Computed values

When NiAs-type SnPt (-2.4% biaxial strain in the (0001) plane) is calculated with GGA-PBEsol, the resistivity from phonons at 300 K (in the basal plane) is 6.732 μΩ cm, the resistivity from phonons at 300 K (along c) is 13.70 μΩ cm, the electron-phonon coupling constant λ is 0.364 and the electrons' mean free path at 300 K is 13.59 nm.